Computed values

Q: What does PET-MAD-S 1.6 (machine-learned potential) give for In<sub>2</sub>RhLi (Fm-3m)?
A: The cell volume (Z = 4) is 269.3 Å³.

Q: What does SevenNet-0 (machine-learned potential) give for rock-salt CaO (Fm-3m)?
A: The cell volume (Z = 4) is 113.3 Å³ and the volume per atom is 14.16 Å³.